DFT-r2SCAN predicts that Na4AuSn in Fmmm has a position of the reflectivity dip of 580 nm and a minimum reflectance of the dip of 40 %.
DFT-r2SCAN predicts that Ag3NiLa4 in #123 has a spectral width of the indefinite-permittivity range of 0.00 eV and a mean imaginary part of the interband dielectric function from 800 to 2500 nm of 23.